DFT results

- AgIn3As2S2 (space group P-4m2), (114) surface, ending in AgIn3As2S2 over AgIn3As2S2, from the bulk band edges: hybrid DFT (HSE06) surface electron affinity χ 4.91 eV
- Ba1 Ca3 Ge2 (space group Pmc2₁, no. 26), (110) surface plane, 8.6 Å film: HISS+SOC surface electron affinity χ 2.02 eV